Computed values

## Sr₂AlSbTe₅ (Cmc2₁, no. 36)
r²SCAN+rVV10 and r²SCAN results
hole polaron coupling constant (Froehlich alpha): 1.32
polaron binding energy E_p (holes): 20 meV
polaronic hole mass: 0.46 m0
averaged LO-phonon energy E_LO: 15 meV

## ZnZrNb2O8 (P2)
DFT-r2SCAN results
hole polaron coupling constant (Froehlich alpha): 4.10
polaron binding energy E_p (holes): 335 meV
polaronic hole mass: 9.4 m0
averaged LO-phonon energy E_LO: 77 meV

## Cu₃VTe₂Se₂ (Cmm2, no. 35)
DFT-r2SCAN results
hole polaron coupling constant (Froehlich alpha): 0.126
polaron binding energy E_p (holes): 2.3 meV
polaronic hole mass: 0.46 m0
averaged LO-phonon energy E_LO: 18 meV

## Li2VO2(PO4) (Pna21)
DFT-r2SCAN results
hole polaron coupling constant (Froehlich alpha): 6.73
averaged LO-phonon energy E_LO: 77 meV